Calculated properties

Q: What does r2SCAN give for HgFeF6 in P-1, no. 2?
A: The volume is 14.0 Å³ per atom.

Q: What does PBEsol+DMFT at 600 K, paramagnetic give for ThCo3Cu2 in P6/mmm (double counting: following, kelvin: 600)?
A: The paramagnet's gap by DMFT is 0.0 eV, the mass enhancement by DMFT is 2.1, the electronic heat capacity coefficient γ by DMFT, per formula unit is 62.0 mJ/(mol K²), the paramagnet's largest lasting local moment along one axis by DMFT is 0.6 μB and the largest instantaneous local moment along one axis by DMFT is 1.52 μB.

Q: What does PBEsol+DMFT at 600 K, paramagnetic give for alpha-CoV2O6 (double counting: following, kelvin: 600)?
A: The gap of the paramagnet by DMFT is 2.0 eV, the paramagnet's largest lasting local moment along one axis by DMFT is 2.8 μB and the largest instantaneous local moment along one axis by DMFT is 2.85 μB.

Task: estimate the PBEsol result for zinc blende CdS in F-43m, no. 216 (at 2 GPa).
Answer: elastic constant C44 24.67 GPa, Poisson's ratio (Hill average) 0.395, longitudinal speed of sound in a polycrystal 4.303 km/s, transverse speed of sound in a polycrystal 1.794 km/s and elastic Debye temperature 209.3 K
In experiments on CdS (P63mc) at ambient pressure, the longitudinal speed of sound is 4.5 km/s (single crystal, 300 K, piezoelectrically active mode), the transverse speed of sound is 1.76 km/s and the Debye temperature is 219 K. In experiments on CdS (hexagonal, P63mc) at ambient pressure, the Poisson's ratio is 0.38 (293 K, polycrystal average from single-crystal data).

Q: What does optB86b-vdW give for AlO(OH) in Pmn21?
A: The net moment is 0.00 μB per atom.

Task: estimate the r2SCAN+U result for Ni2Cr2O7 in C2/m, no. 12.
Answer: density 4.39 g/cm³

Task: estimate the r2SCAN result for RbY(TeO3)2 in P21/c, no. 14 (temperature: 300).
Answer: lattice thermal conductivity in its best direction at 300 K by the Boltzmann equation in r2SCAN 0.96 W/(m K), lattice thermal conductivity in its worst direction at 300 K by the Boltzmann equation in r2SCAN 0.75 W/(m K), ratio of the best direction's lattice thermal conductivity to the worst's at 300 K by the Boltzmann equation in r2SCAN 1.27 and mean lattice thermal conductivity with one isotope of each element at 300 K by the Boltzmann equation in r2SCAN 0.83 W/(m K)

Q: What does PBEsol give for NbRu3Al2 in P-3m1, no. 164?
A: The bulk modulus is 238 GPa.